{"compound": "ordered fcc (L1_2) Cu3Pt at a degree of Pt richness of 0.8", "method": "VASP (PBEsol)", "average E_surf [J/m^2]": 1.79, "mean surface stress ⟨f⟩ [N/m]": 1.78}